Simulation summary

crystal; space group; case; theory; remark; result
ZrSnF6; P2/c; interstitial Sn, in the growth that favours it most; r²SCAN+rVV10 with HSE06 band edges; -; "E_form at the VBM (q = +4) -5.44 eV; E_form at the VBM (q = +3) -3.89 eV; E_form at the VBM (q = +2) -2.87 eV; E_form at the VBM (q = 0) 3.02 eV; E_form at the VBM (q = -1) 6.92 eV"
CsBa₂Ta₃O₁₀; P4/mmm; substitutional K impurity at the Ba site (K_Ba), in the growth limit that most favours this defect; r²SCAN with HSE06 band edges; further charges may be stable; E_form at the VBM (q = -1) 2.35 eV
Zn2WO4; C2/c; Zn on W's site, in the growth that favours it most; r²SCAN with HSE06 band edges; further charges may be stable; "E_form at the VBM (q = 0) 2.43 eV; E_form at the VBM (q = -1) 3.66 eV; E_form at the VBM (q = -2) 4.85 eV"
FeSi₄P₄; P1; vacant Si site (Va_Si), 1a (0.85, 0.97, 0.7), allowed μ_i giving the lowest defect ΔH_f; r²SCAN with HSE06 band edges; further charges may be stable; "E_form at the VBM (q = 0) 2.72 eV; E_form at the VBM (q = -1) 3.98 eV; E_form at the VBM (q = -2) 5.45 eV; E_form at the VBM (q = -3) 7.25 eV; E_form at the VBM (q = -4) 9.87 eV"
ordered Ba₁.₅Ca₀.₅Si; Ibam; H interstitial defect (Hᵢ), in the growth limit that most favours this defect; r²SCAN with HSE06 band edges; -; "E_form at the VBM (q = +1) 0.42 eV; E_form at the VBM (q = -1) 0.87 eV"
Ra₂In₂O₅; Ima2; substitutional Cl impurity at the O site (Cl_O), 8c site at fractional coordinates (0.14, 0.05, 0.48), growth optimized for forming this defect; r²SCAN with HSE06 band edges; -; "E_form at the VBM (q = 0) 1.66 eV; E_form at the VBM (q = -1) 3.96 eV"
KTaS₅; P2₁/c; substitutional As impurity at the S site (As_S), Wyckoff site 4e at 0.45, 0.08, 0.05, growth conditions giving the lowest defect formation energy; r²SCAN with HSE06 band edges; -; "E_form at the VBM (q = +1) 1.20 eV; E_form at the VBM (q = 0) 1.83 eV; E_form at the VBM (q = -1) 3.00 eV"
InAl₂As₃; Cc; substitutional Mg impurity at the Al site (Mg_Al), 4a (0.0, 0.25, 0.5), allowed μ_i giving the lowest defect ΔH_f; r²SCAN+rVV10 with HSE06 band edges; -; "E_form at the VBM (q = 0) 1.24 eV; E_form at the VBM (q = -1) 1.28 eV"
TeSeO4; Cc; S on O's site, site 4a at 0.5 0.25 0.82, in the growth that favours it most; r²SCAN with HSE06 band edges; further charges may be stable; "E_form at the VBM (q = +3) 0.37 eV; E_form at the VBM (q = 0) 3.52 eV; E_form at the VBM (q = -1) 6.50 eV; E_form at the VBM (q = -2) 8.99 eV"
BaWTeO₅F₂; P2₁/c; substitutional Cl impurity at the O site (Cl_O), Wyckoff site 4e at 0.27, 0.74, 0.77, growth conditions giving the lowest defect formation energy; r²SCAN with HSE06 band edges; -; "E_form at the VBM (q = +1) -1.17 eV; E_form at the VBM (q = 0) 1.80 eV; E_form at the VBM (q = -1) 6.23 eV"
ordered InAs₀.₇₅P₀.₂₅; P-43m; substitutional O impurity at the P site (O_P), in the growth limit that most favours this defect; r²SCAN+rVV10 with HSE06 band edges; -; "E_form at the VBM (q = +1) 1.21 eV; E_form at the VBM (q = 0) 1.86 eV"
Ti₂O(PO₄)₂; P-1; Li interstitial defect (Liᵢ), in the growth limit that most favours this defect; r²SCAN with HSE06 band edges; further charges may be stable; "E_form at the VBM (q = +1) -2.69 eV; E_form at the VBM (q = 0) 0.80 eV"
YSc3O6; Ia-3; N on O's site, in the growth that favours it most; r²SCAN with HSE06 band edges; further charges may be stable; "E_form at the VBM (q = +3) -1.44 eV; E_form at the VBM (q = +2) -1.04 eV; E_form at the VBM (q = +1) 0.65 eV; E_form at the VBM (q = 0) 2.28 eV; E_form at the VBM (q = -1) 4.44 eV"
La₃Cu₃Sb₄; I-43d; substitutional Mg impurity at the Cu site (Mg_Cu), in the growth limit that most favours this defect; r²SCAN with HSE06 band edges; -; "E_form at the VBM (q = +1) 1.02 eV; E_form at the VBM (q = 0) 1.55 eV"
Na2LuMoO4(PO4); Ibca; interstitial H, in the growth that favours it most; r²SCAN with HSE06 band edges; further charges may be stable; "E_form at the VBM (q = +1) -2.61 eV; E_form at the VBM (q = 0) 1.93 eV; E_form at the VBM (q = -1) 6.38 eV"
Ag₂B₂SeS₃; C2; Se antisite on the B site (Se_B), in the growth limit that most favours this defect; r²SCAN with HSE06 band edges; -; "E_form at the VBM (q = +2) 2.05 eV; E_form at the VBM (q = +1) 1.65 eV; E_form at the VBM (q = 0) 2.29 eV; E_form at the VBM (q = -1) 3.11 eV; E_form at the VBM (q = -2) 5.11 eV; E_form at the VBM (q = -3) 7.19 eV"
alpha-Al₂O₃; -; substitutional B impurity at the Al site (B_Al), in the growth limit that most favours this defect; r²SCAN with HSE06 band edges; -; "E_form at the VBM (q = 0) 2.17 eV; E_form at the VBM (q = -1) 9.20 eV; E_form at the VBM (q = -2) 16.37 eV"
RbNaS; P4/nmm; interstitial H, in the growth that favours it most; r²SCAN+rVV10 with HSE06 band edges; -; "E_form at the VBM (q = +1) -0.20 eV; E_form at the VBM (q = 0) 1.80 eV; E_form at the VBM (q = -1) 4.50 eV"
V₂O₅; C2/m; vacant vanadium site (Va_V), chemical potential limit: equilibrium with host decomposition phases; r²SCAN+rVV10 with HSE06 band edges; further charges may be stable; E_form at the VBM (q = -5) 18.45 eV
Zn₂Si₂AsP₃; C2; substitutional C impurity at the P site (C_P), Wyckoff position 2b at (0, 0.74, 0.5), most favourable chemical potential limit for the defect; r²SCAN with HSE06 band edges; -; "E_form at the VBM (q = 0) 2.44 eV; E_form at the VBM (q = -1) 2.47 eV"
SnGeO4; Cmmm; Sn vacancy, in the growth that favours it most; r²SCAN with HSE06 band edges; -; "E_form at the VBM (q = +4) 5.11 eV; E_form at the VBM (q = +3) 4.74 eV; E_form at the VBM (q = +1) 6.34 eV; E_form at the VBM (q = 0) 7.57 eV; E_form at the VBM (q = -1) 9.56 eV; E_form at the VBM (q = -3) 13.50 eV"
SrAgP; P6₃/mmc; substitutional C impurity at the P site (C_P), in the growth limit that most favours this defect; r²SCAN with HSE06 band edges; -; "E_form at the VBM (q = 0) 3.32 eV; E_form at the VBM (q = -1) 3.33 eV"
SrWO₄; P4/nbm; substitutional F impurity at the O site (F_O), in the growth limit that most favours this defect; r²SCAN with HSE06 band edges; further charges may be stable; "E_form at the VBM (q = +1) -2.42 eV; E_form at the VBM (q = 0) 1.75 eV"
Cu₂ScInO₄; P-3m1; vacant In site (Va_In), in the growth limit that most favours this defect; r²SCAN with HSE06 band edges; further charges may be stable; "E_form at the VBM (q = -2) 5.97 eV; E_form at the VBM (q = -3) 7.11 eV"
CaCuP; P63/mmc; Co on Cu's site, in the growth that favours it most; r²SCAN with HSE06 band edges; further charges may be stable; "E_form at the VBM (q = -1) 0.70 eV; E_form at the VBM (q = -2) 1.42 eV"
bixbyite In₂O₃; -; substitutional Sr impurity at the In site (Sr_In), 8a (0, 0, 0), allowed μ_i giving the lowest defect ΔH_f; r²SCAN with HSE06 band edges; -; "E_form at the VBM (q = 0) 2.72 eV; E_form at the VBM (q = -1) 3.64 eV"
Ag₂SnTe₂S; Cmc2₁; substitutional Sb impurity at the Sn site (Sb_Sn), in the growth limit that most favours this defect; r²SCAN+rVV10 with HSE06 band edges; -; E_form at the VBM (q = -1) 0.69 eV
Ga₂Si₂O₇; P2₁/c; O self-interstitial (Oᵢ), in the growth limit that most favours this defect; r²SCAN with HSE06 band edges; further charges may be stable; "E_form at the VBM (q = +2) 1.18 eV; E_form at the VBM (q = +1) 1.81 eV; E_form at the VBM (q = 0) 3.29 eV; E_form at the VBM (q = -1) 6.46 eV; E_form at the VBM (q = -2) 9.47 eV"
SrGa2Si2O8; C2/c; Mg on Ga's site, site 8f at 0.13 0.07 0.88, in the growth that favours it most; r²SCAN with HSE06 band edges; further charges may be stable; "E_form at the VBM (q = 0) 1.70 eV; E_form at the VBM (q = -1) 3.77 eV"
YMgInS₄; Imma; In antisite on the Y site (In_Y), in the growth limit that most favours this defect; r²SCAN with HSE06 band edges; -; "E_form at the VBM (q = +3) -0.04 eV; E_form at the VBM (q = +2) 0.76 eV; E_form at the VBM (q = +1) -0.12 eV; E_form at the VBM (q = 0) -0.03 eV"
zinc-blende AlP; F-43m; P antisite on the Al site (P_Al), in the growth limit that most favours this defect; r²SCAN with HSE06 band edges; -; "E_form at the VBM (q = +2) -0.86 eV; E_form at the VBM (q = +1) 0.32 eV; E_form at the VBM (q = 0) 1.97 eV; E_form at the VBM (q = -1) 4.26 eV; E_form at the VBM (q = -2) 7.05 eV"
Al₂Mo₃O₁₂; Pbcn; Mo antisite on the Al site (Mo_Al), in the growth limit that most favours this defect; r²SCAN with HSE06 band edges; -; "E_form at the VBM (q = +3) -5.32 eV; E_form at the VBM (q = +2) -4.08 eV; E_form at the VBM (q = +1) -1.98 eV; E_form at the VBM (q = -1) 5.77 eV; E_form at the VBM (q = -2) 11.01 eV"